Task: estimate the r2SCAN meta-GGA result for TbB12 (space group Fm-3m).
Answer: shear modulus 213 GPa, Young's modulus 486 GPa, Poisson's ratio σ 0.14, ρ 4.55 g/cm^3, bulk modulus 225 GPa and universal anisotropy index A^U 0.20
Experiment gives TbB12 (Fm-3m) a density of 4.54 g/cm³ (cubic, theoretical density).

Q: What does r2SCAN meta-GGA give for V₈Be (space group #139)?
A: The shear modulus is 34 GPa and the Young's modulus is 95 GPa.

Q: What does r2SCAN meta-GGA give for DyMnGe (space group #62)?
A: The shear modulus is 51 GPa.

Task: estimate the r2SCAN meta-GGA result for TaFeRuIn (space group #216).
Answer: shear modulus 74 GPa and Young's modulus 194 GPa

Q: What does r2SCAN+rVV10 give for CaMgPb (space group Pnma)?
A: The shear modulus is 32.7 GPa and the Young's modulus is 77.8 GPa.

Task: estimate the r2SCAN meta-GGA result for Ba₂LaCu₃O₆ (space group #123).
Answer: shear modulus 44.7 GPa, Young's modulus 117 GPa, Poisson's ratio σ 0.31, ρ 6.37 g/cm^3, bulk modulus 96.7 GPa and universal anisotropy index A^U 1.1

Task: estimate the r2SCAN meta-GGA result for La₂Rh₂GeSi (space group #99).
Answer: shear modulus 34.8 GPa, Young's modulus 87.2 GPa, Poisson's ratio σ 0.25, ρ 7.44 g/cm^3, bulk modulus 47.1 GPa and universal anisotropy index A^U 3.1

Task: estimate the r2SCAN+rVV10 result for CaZn₂As₂ (space group #164).
Answer: shear modulus 42 GPa and Young's modulus 104 GPa

Q: What does r2SCAN meta-GGA give for MgCd₃S₄ (space group #121)?
A: The shear modulus is 18 GPa and the Young's modulus is 49 GPa.

Q: What does r2SCAN+rVV10 give for Ba3(BO3)Br3 (space group P-1)?
A: The shear modulus is 13.0 GPa, the Young's modulus is 34.9 GPa, the Poisson's ratio σ is 0.34, the ρ is 4.86 g/cm^3, the bulk modulus is 36.4 GPa and the universal anisotropy index A^U is 1.1.

Task: estimate the r2SCAN meta-GGA result for GaSbO₄ (space group #109).
Answer: shear modulus 110 GPa and Young's modulus 283 GPa

Q: What does r2SCAN meta-GGA give for AgAl₅S₈ (space group #216)?
A: The shear modulus is 36 GPa and the Young's modulus is 97 GPa.